First-principles data

Task: estimate the r²SCAN result for As substituting for Se (site 1 of 2) in MgCd7Se3Te5 (Cm) (1 in 6).
Answer: theoretical widest band gap in the vicinity of the Fermi level 1.099 eV and theoretical energy separation between the highest filled and lowest empty states 0.000 eV